[r2SCAN+rVV10] RbPt2S3 (#166): conventional cell volume (hexagonal axes) = 855.0 Å³, number of atoms in the cell = 36
[MACE-MPA-0 (machine-learned potential)] Na2MnBr2Cl2 (Pmm2): cell volume V = 388.0 Å³, number of atoms in the cell = 14